Computed values

At the r²SCAN level, Ba1 In9 Ru2 in P6/mmm shows a resistivity times mean free path along worst axis of 34.8 ×10⁻¹⁶ Ω m².
At the r²SCAN level, Au4 Pd4 Sn1 in I4/mmm shows a colour CIELAB (L*) of 80, a colour CIELAB (a*) of 1, a colour CIELAB (b*) of 5 and a colour CIELAB (C*) of 5.
At the r²SCAN+rVV10 level, Br6 Lu1 Na3 in P-31c shows a hole mass (in the ab plane) of 6.5 m_e and a hole mass (along c) of 2.8 m_e.
At the r²SCAN + spin-orbit coupling level, conduction-band electrons in Ca2 N1 P1 Sr1 in P4/mmm (remark: The undoped crystal's own electrons and holes change the coefficient by 10 μV/K or more up to 10¹⁸ per cm³ at 900 K, and the second set's often at heavier doping and lower temperature too. Those values hang on the gap, and on giving electrons and holes the same relaxation time. r2SCAN usually makes a gap too narrow. HSE06 gives these bands a gap of 1.17 eV) shows a highest power factor over relaxation time (with a coefficient of at least 100 microvolt per K, 600 K) of 11 ×10¹⁰ W/(m K² s) and a highest power factor over relaxation time (with a coefficient of at least 100 microvolt per K, 900 K) of 23 ×10¹⁰ W/(m K² s).